formula & symmetry & method & result \\
\hline
MgZrAu intermetallic & #194 & r2SCAN & mean Bader basin volume (Mg) 6.7 Å³; mean Bader basin volume (Zr) 16.0 Å³; mean Bader basin volume (Au) 36.6 Å³ \\
pyrite-type copper diselenide & - & r2SCAN & mean Bader basin volume (Cu) 12.2 Å³; mean Bader basin volume (Se) 22.7 Å³ \\
C$_{22}$H$_{32}$CoN$_{2}$O$_{10}$ & #1 & r²SCAN+rVV10 & mean Bader basin volume (N) 8.7 Å³; mean Bader basin volume (H) 5.2 Å³; mean Bader basin volume (Co) 9.6 Å³; mean Bader basin volume (C) 8.9 Å³; mean Bader basin volume (O) 16.2 Å³ \\
Rb$_{2}$TlInF$_{6}$ (rubidium thallium indium fluoride) & #148 & r2SCAN & mean Bader basin volume (Rb) 27.4 Å³; mean Bader basin volume (Tl) 29.1 Å³; mean Bader basin volume (In) 11.2 Å³; mean Bader basin volume (F) 17.2 Å³ \\